Computed values

When GdCu3Fe4O12 (Im-3) is calculated with r2SCAN+U, the EFG asymmetry parameter η at the Fe site is 0.00, the principal component of the electric field gradient at the oxygen site is 8.29 ×10²¹ V/m², the EFG asymmetry parameter η at the O site is 0.97, the O NQCC (absolute value) is 5.13 MHz and the highest pure quadrupole resonance frequency of oxygen is 1.36 MHz.
When Ta<sub>2</sub>RuAu (I4/mmm) is calculated with r²SCAN, the EFG asymmetry parameter η at the Ta site is 0.00, the principal component of the electric field gradient at the ruthenium site is -5.20 ×10²¹ V/m² and the EFG asymmetry parameter η at the Ru site is 0.00.
We ran r²SCAN on Sr5Zn (P4/mmm) and found that its EFG asymmetry parameter η at the Zn site is 0.00.
We ran r²SCAN on Rh<sub>2</sub>Ir (P-3m1) and found that its EFG asymmetry parameter η at the Rh site is 0.00.
We ran r2SCAN+rVV10 on NaAu(CN<sub>3</sub>S<sub>2</sub>)<sub>2</sub>·3H<sub>2</sub>O (P-1) and found that its EFG asymmetry parameter η at the Na site is 1, its Na NQCC (absolute value) is 0.978 MHz and its highest pure quadrupole resonance frequency of sodium is 0.564 MHz.
We ran r2SCAN+rVV10 on CeIrI (P-3m1) and found that its EFG asymmetry parameter η at the I site is 0.00.